{"compound": "Mn2Sb2Te5", "space_group": "P-3m1, #164", "method": "r²SCAN+rVV10", "cell volume V [Å³]": 286.8, "number of formula units Z": 1}
{"compound": "gamma titanium aluminide", "method": "PBEsol", "cell volume V (Z = 1) [Å³]": 31.55}